Calculated properties

With r²SCAN, we obtain for MgGa2O4 (Cm, no. 8) a Pugh ratio (K/G) of 1.98, a vl of 7.78 km s⁻¹, a vt of 4.27 km s⁻¹, an average sound speed v_avg of 4.76 km s⁻¹, a characteristic Debye temperature Θ of 654 K and a lower limit of lattice thermal conductivity of 1.9 W/m·K.
Calculations on Hf6In2N (P-3m1, no. 164) with r²SCAN (remark: metallic, and in good metals electrons carry most of the heat) yield a Pugh ratio (K/G) of 2.17, a vl of 4.08 km s⁻¹, a vt of 2.18 km s⁻¹, an average sound speed v_avg of 2.43 km s⁻¹, a characteristic Debye temperature Θ of 269 K and a lower limit of lattice thermal conductivity of 0.65 W/m·K.
Calculations on La4SnTeSe2 (Imma, no. 74) with r2SCAN+rVV10 (remark: metallic, and in good metals electrons carry most of the heat) yield a Pugh ratio (K/G) of 1.84, a vl of 4.14 km s⁻¹, a vt of 2.33 km s⁻¹, an average sound speed v_avg of 2.59 km s⁻¹, a characteristic Debye temperature Θ of 244 K and a lower limit of lattice thermal conductivity of 0.49 W/m·K.
Calculations on SrMg2Ag2 (I4/mmm) with r²SCAN (remark: metallic, and in good metals electrons carry most of the heat) yield a Pugh ratio (K/G) of 2.86, a vl of 3.68 km s⁻¹, a vt of 1.80 km s⁻¹, an average sound speed v_avg of 2.02 km s⁻¹, a characteristic Debye temperature Θ of 206 K and a lower limit of lattice thermal conductivity of 0.47 W/m·K.
Calculations on Ba2Au3Al5 (Ibam, no. 72) with r²SCAN (remark: metallic, and in good metals electrons carry most of the heat) yield a Pugh ratio (K/G) of 2.30, a vl of 3.84 km s⁻¹, a vt of 2.01 km s⁻¹, an average sound speed v_avg of 2.25 km s⁻¹, a characteristic Debye temperature Θ of 236 K and a lower limit of lattice thermal conductivity of 0.54 W/m·K.
With r2SCAN+rVV10, we obtain for MnTa2NbS8 (Pmm2, no. 25) (remark: metallic, and in good metals electrons carry most of the heat) a Pugh ratio (K/G) of 1.83, a vl of 3.95 km s⁻¹, a vt of 2.22 km s⁻¹, an average sound speed v_avg of 2.47 km s⁻¹, a characteristic Debye temperature Θ of 275 K and a lower limit of lattice thermal conductivity of 0.65 W/m·K.
With r²SCAN, we obtain for Hf4C3 (R-3m, no. 166) (remark: metallic, and in good metals electrons carry most of the heat) a Pugh ratio (K/G) of 1.93, a vl of 4.97 km s⁻¹, a vt of 2.75 km s⁻¹, an average sound speed v_avg of 3.07 km s⁻¹, a characteristic Debye temperature Θ of 377 K and a lower limit of lattice thermal conductivity of 0.99 W/m·K.
Calculations on Ba2SrCaSb2O (Immm, no. 71) with r2SCAN+rVV10 yield a Pugh ratio (K/G) of 1.57, a vl of 4.05 km s⁻¹, a vt of 2.38 km s⁻¹, an average sound speed v_avg of 2.64 km s⁻¹, a characteristic Debye temperature Θ of 249 K and a lower limit of lattice thermal conductivity of 0.49 W/m·K.
With r²SCAN, we obtain for CaCo2Ga2B (P4/mmm) (remark: metallic, and in good metals electrons carry most of the heat) a Pugh ratio (K/G) of 1.49, a vl of 6.03 km s⁻¹, a vt of 3.59 km s⁻¹, an average sound speed v_avg of 3.97 km s⁻¹, a characteristic Debye temperature Θ of 489 K and a lower limit of lattice thermal conductivity of 1.3 W/m·K.
With r²SCAN, we obtain for V14MoRu (P4/mmm, no. 123) (remark: metallic, and in good metals electrons carry most of the heat) a Pugh ratio (K/G) of 4.14, a vl of 6.00 km s⁻¹, a vt of 2.56 km s⁻¹, an average sound speed v_avg of 2.90 km s⁻¹, a characteristic Debye temperature Θ of 363 K and a lower limit of lattice thermal conductivity of 1.1 W/m·K.
With r2SCAN+rVV10, we obtain for Bi4GeTe6S (P-3m1, no. 164) a Pugh ratio (K/G) of 1.57, a vl of 2.85 km s⁻¹, a vt of 1.67 km s⁻¹, an average sound speed v_avg of 1.86 km s⁻¹, a characteristic Debye temperature Θ of 174 K and a lower limit of lattice thermal conductivity of 0.34 W/m·K.
Calculations on VP3O9 (Cc) with r2SCAN+U yield a Pugh ratio (K/G) of 1.28, a vl of 6.36 km s⁻¹, a vt of 3.94 km s⁻¹, an average sound speed v_avg of 4.34 km s⁻¹, a characteristic Debye temperature Θ of 558 K and a lower limit of lattice thermal conductivity of 1.5 W/m·K.
With r²SCAN, we obtain for Zr3N2 (Immm) (remark: metallic, and in good metals electrons carry most of the heat) a Pugh ratio (K/G) of 1.71, a vl of 7.08 km s⁻¹, a vt of 4.06 km s⁻¹, an average sound speed v_avg of 4.51 km s⁻¹, a characteristic Debye temperature Θ of 549 K and a lower limit of lattice thermal conductivity of 1.4 W/m·K.
With r²SCAN, we obtain for Zr6ZnO (P-1, no. 2) (remark: metallic, and in good metals electrons carry most of the heat) a Pugh ratio (K/G) of 2.15, a vl of 5.21 km s⁻¹, a vt of 2.79 km s⁻¹, an average sound speed v_avg of 3.12 km s⁻¹, a characteristic Debye temperature Θ of 344 K and a lower limit of lattice thermal conductivity of 0.83 W/m·K.
Calculations on ZnAl4O7 (C2/c, no. 15) with r²SCAN yield a Pugh ratio (K/G) of 2.84, a vl of 7.85 km s⁻¹, a vt of 3.84 km s⁻¹, an average sound speed v_avg of 4.32 km s⁻¹, a characteristic Debye temperature Θ of 572 K and a lower limit of lattice thermal conductivity of 1.7 W/m·K.
Calculations on CaMn(HAsO4)2·2H2O (P-1, no. 2) with r2SCAN+U+rVV10 yield a Pugh ratio (K/G) of 2.17, a vl of 5.06 km s⁻¹, a vt of 2.70 km s⁻¹, an average sound speed v_avg of 3.02 km s⁻¹, a characteristic Debye temperature Θ of 407 K and a lower limit of lattice thermal conductivity of 1.2 W/m·K.
With r²SCAN, we obtain for Zr3Ni4Si2 (P-62m, no. 189) (remark: metallic, and in good metals electrons carry most of the heat) a Pugh ratio (K/G) of 2.43, a vl of 6.09 km s⁻¹, a vt of 3.14 km s⁻¹, an average sound speed v_avg of 3.52 km s⁻¹, a characteristic Debye temperature Θ of 427 K and a lower limit of lattice thermal conductivity of 1.1 W/m·K.
Calculations on Y4Ni2InSi4 (C2/m) with r²SCAN (remark: metallic, and in good metals electrons carry most of the heat) yield a Pugh ratio (K/G) of 1.48, a vl of 5.88 km s⁻¹, a vt of 3.51 km s⁻¹, an average sound speed v_avg of 3.88 km s⁻¹, a characteristic Debye temperature Θ of 433 K and a lower limit of lattice thermal conductivity of 1.0 W/m·K.
Calculations on ScNbFeRu (P4mm, no. 99) with r²SCAN (remark: metallic, and in good metals electrons carry most of the heat) yield a Pugh ratio (K/G) of 1.94, a vl of 5.89 km s⁻¹, a vt of 3.26 km s⁻¹, an average sound speed v_avg of 3.63 km s⁻¹, a characteristic Debye temperature Θ of 433 K and a lower limit of lattice thermal conductivity of 1.1 W/m·K.
With r2SCAN+rVV10, we obtain for Sn2SF2 (C2/m, no. 12) a Pugh ratio (K/G) of 1.56, a vl of 2.92 km s⁻¹, a vt of 1.72 km s⁻¹, an average sound speed v_avg of 1.90 km s⁻¹, a characteristic Debye temperature Θ of 208 K and a lower limit of lattice thermal conductivity of 0.48 W/m·K.
Calculations on CuP2O6 (C2/c, no. 15) with r²SCAN yield a Pugh ratio (K/G) of 1.77, a vl of 5.41 km s⁻¹, a vt of 3.07 km s⁻¹, an average sound speed v_avg of 3.41 km s⁻¹, a characteristic Debye temperature Θ of 445 K and a lower limit of lattice thermal conductivity of 1.2 W/m·K.
Calculations on La2IrCuC (P4/mmm, no. 123) with r²SCAN (remark: metallic, and in good metals electrons carry most of the heat) yield a Pugh ratio (K/G) of 2.34, a vl of 4.40 km s⁻¹, a vt of 2.29 km s⁻¹, an average sound speed v_avg of 2.57 km s⁻¹, a characteristic Debye temperature Θ of 273 K and a lower limit of lattice thermal conductivity of 0.64 W/m·K.
With r2SCAN+rVV10, we obtain for Cs2MoO2S2 (P21/c, no. 14) a Pugh ratio (K/G) of 1.94, a vl of 2.81 km s⁻¹, a vt of 1.56 km s⁻¹, an average sound speed v_avg of 1.73 km s⁻¹, a characteristic Debye temperature Θ of 170 K and a lower limit of lattice thermal conductivity of 0.36 W/m·K.
Calculations on CaMn7O12 (Im-3) with r2SCAN+U (remark: metallic, and in good metals electrons carry most of the heat) yield a Pugh ratio (K/G) of 2.42, a vl of 7.82 km s⁻¹, a vt of 4.03 km s⁻¹, an average sound speed v_avg of 4.52 km s⁻¹, a characteristic Debye temperature Θ of 623 K and a lower limit of lattice thermal conductivity of 1.9 W/m·K.
Calculations on Ca2LuNbO6 (P21/c) with r²SCAN yield a Pugh ratio (K/G) of 1.78, a vl of 6.91 km s⁻¹, a vt of 3.91 km s⁻¹, an average sound speed v_avg of 4.35 km s⁻¹, a characteristic Debye temperature Θ of 554 K and a lower limit of lattice thermal conductivity of 1.5 W/m·K.
With r²SCAN, we obtain for Sc4Ir7Sn6 (Im-3m) (remark: metallic, and in good metals electrons carry most of the heat) a Pugh ratio (K/G) of 1.85, a vl of 4.90 km s⁻¹, a vt of 2.74 km s⁻¹, an average sound speed v_avg of 3.05 km s⁻¹, a characteristic Debye temperature Θ of 345 K and a lower limit of lattice thermal conductivity of 0.83 W/m·K.
With r²SCAN, we obtain for Y3Rh9Ga3Si2 (P-62m, no. 189) (remark: metallic, and in good metals electrons carry most of the heat) a Pugh ratio (K/G) of 2.75, a vl of 5.28 km s⁻¹, a vt of 2.62 km s⁻¹, an average sound speed v_avg of 2.94 km s⁻¹, a characteristic Debye temperature Θ of 349 K and a lower limit of lattice thermal conductivity of 0.93 W/m·K.
Calculations on SrRhSi (P4/nmm, no. 129) with r2SCAN+rVV10 (remark: metallic, and in good metals electrons carry most of the heat) yield a Pugh ratio (K/G) of 1.27, a vl of 4.17 km s⁻¹, a vt of 2.59 km s⁻¹, an average sound speed v_avg of 2.85 km s⁻¹, a characteristic Debye temperature Θ of 293 K and a lower limit of lattice thermal conductivity of 0.62 W/m·K.
Calculations on Ca3Ni2PdPt6 (R-3m, no. 166) with r²SCAN (remark: metallic, and in good metals electrons carry most of the heat) yield a Pugh ratio (K/G) of 2.30, a vl of 4.40 km s⁻¹, a vt of 2.31 km s⁻¹, an average sound speed v_avg of 2.58 km s⁻¹, a characteristic Debye temperature Θ of 295 K and a lower limit of lattice thermal conductivity of 0.74 W/m·K.
With r²SCAN, we obtain for VCrNiPt (Pmmm) (remark: metallic, and in good metals electrons carry most of the heat) a Pugh ratio (K/G) of 1.65, a vl of 5.37 km s⁻¹, a vt of 3.11 km s⁻¹, an average sound speed v_avg of 3.45 km s⁻¹, a characteristic Debye temperature Θ of 437 K and a lower limit of lattice thermal conductivity of 1.2 W/m·K.
With r²SCAN, we obtain for Sc12Co6Pd (Im-3, no. 204) (remark: metallic, and in good metals electrons carry most of the heat) a Pugh ratio (K/G) of 3.46, a vl of 4.73 km s⁻¹, a vt of 2.16 km s⁻¹, an average sound speed v_avg of 2.44 km s⁻¹, a characteristic Debye temperature Θ of 274 K and a lower limit of lattice thermal conductivity of 0.72 W/m·K.
Calculations on RhGeTe (P21/c, no. 14) with r²SCAN yield a Pugh ratio (K/G) of 1.60, a vl of 5.08 km s⁻¹, a vt of 2.97 km s⁻¹, an average sound speed v_avg of 3.29 km s⁻¹, a characteristic Debye temperature Θ of 360 K and a lower limit of lattice thermal conductivity of 0.83 W/m·K.